DFT results

Crystal & Functional & Remark & Result \\
\hline
W₂C(101) (Pbcn) deposited on Er(0001) (P6₃/mmc) & r²SCAN+rVV10 & - & work of separation 4.22 J/m²; shortest distance across 2.38 Å; contact potential 1.11 eV \\
In(101) on Y2Si2O7(110) (thortveitite structure) & r²SCAN+rVV10 & this method failed a lab check: a work of adhesion's change between two substrates & work of separation 0.53 J/m²; work of adhesion (at most twice the metal's surface energy) 0.53 J/m²; contact angle 88 degrees \\
ZnTe(110) (F4̄3m) deposited on BaF₂(110) (Fm3̄m) & r²SCAN+rVV10 & - & work of separation 0.570 J/m²; shortest distance across 2.05 Å; interface dipole 1.81 eV \\
NaMgAs(101) (P4/nmm) deposited on SnS(100) (Pnma) & r²SCAN+rVV10 & - & work of separation 0.639 J/m²; shortest distance across 2.59 Å; interface dipole -0.990 eV \\